Simulation summary

r2SCAN+rVV10 run on NaU2O2Br6 in No. 71 finished: electron density of states mass = 12 m_e, effective density of conduction states at 300 K = 1.1e+21 per cm³, distance to the next conduction band of its spin = 0.52 eV, hole density of states mass = 16 m_e, effective density of valence states at 300 K = 1.7e+21 per cm³, distance to the next valence band of its spin = 0.53 eV
r2SCAN meta-GGA run on NaB3O5 in Pna21 finished: electron density of states mass = 0.58 m_e, effective density of conduction states at 300 K = 1.1e+19 per cm³, distance to the next conduction band = 0.88 eV, hole mass = 16 m_e, hole density of states mass = 18 m_e, effective density of valence states at 300 K = 2e+21 per cm³
r2SCAN meta-GGA run on SiO2 in No. 14 finished: electron density of states mass = 0.55 m_e, effective density of conduction states at 300 K = 1e+19 per cm³, distance to the next conduction band = 1.91 eV, hole mass = 14 m_e, hole density of states mass = 21 m_e, effective density of valence states at 300 K = 2.4e+21 per cm³
r2SCAN+rVV10 run on NaAgCdSe2 in No. 156 finished: electron density of states mass = 0.11 m_e, effective density of conduction states at 300 K = 9.2e+17 per cm³, distance to the next conduction band = 1.72 eV, hole mass = 0.83 m_e, hole density of states mass = 2.0 m_e, effective density of valence states at 300 K = 7e+19 per cm³
r2SCAN+rVV10 run on CuZn2GaTe4 in I-42m finished: electron density of states mass = 0.43 m_e, effective density of conduction states at 300 K = 7.1e+18 per cm³, distance to the next conduction band = 0.61 eV, hole mass = 0.49 m_e, hole density of states mass = 0.93 m_e, effective density of valence states at 300 K = 2.3e+19 per cm³
r2SCAN+U run on zircon-type PrCrO4 finished: electron density of states mass = 10 m_e, effective density of conduction states at 300 K = 8e+20 per cm³, distance to the next conduction band of its spin = 0.80 eV, hole mass = 5.0 m_e, hole density of states mass = 4.4 m_e, effective density of valence states at 300 K = 2.3e+20 per cm³
r2SCAN meta-GGA run on Cu2InBSe4 in No. 82 finished: electron density of states mass = 0.12 m_e, effective density of conduction states at 300 K = 1.1e+18 per cm³, distance to the next conduction band = 1.14 eV, hole mass = 1.0 m_e, hole density of states mass = 3.9 m_e, effective density of valence states at 300 K = 1.9e+20 per cm³
r2SCAN+rVV10 run on Tl2HgUS4 in No. 10 finished: electron density of states mass = 3.3 m_e, effective density of conduction states at 300 K = 1.5e+20 per cm³, distance to the next conduction band = 0.01 eV, hole mass = 1.3 m_e, hole density of states mass = 2.6 m_e, effective density of valence states at 300 K = 1.1e+20 per cm³